| Compound | Symmetry | Theory | Optical dielectric constant (real part, 633 nm) | Dielectric loss factor ε″ at 633 nm wavelength |
|---|---|---|---|---|
| rhombohedral SrMg2Zn2Ge2 (strontium magnesium zinc germanide) | R-3m | r2SCAN | 6.7 | 25 |
| hexagonal intermetallic PrPdZn | P-62m | r2SCAN | -4.4 | 17 |
| monoclinic intermetallic Zn11InGa | C2/m | r2SCAN | -40 | 28 |
| cubic intermetallic NaEuPd4 | F-43m | r2SCAN | -4.1 | 19 |